Crystal	Space group	Theory	Result
CsHg2UI6	R-3	r2SCAN+U	electric field gradient (EFG) Vzz at cesium nuclei 0.96 ×10²¹ V/m²; asymmetry parameter of the electric field gradient at Cs 0.00; unsigned quadrupole coupling constant (QCC) of Cs 0.080 MHz; highest NQR transition frequency for Cs 0.017 MHz; electric field gradient (EFG) Vzz at iodine nuclei 19.4 ×10²¹ V/m²; asymmetry parameter of the electric field gradient at I 0.04
CsHgF₅	Imma	r²SCAN	electric field gradient (EFG) Vzz at cesium nuclei 3.62 ×10²¹ V/m²; asymmetry parameter of the electric field gradient at Cs 0.82; unsigned quadrupole coupling constant (QCC) of Cs 0.301 MHz; highest NQR transition frequency for Cs 0.060 MHz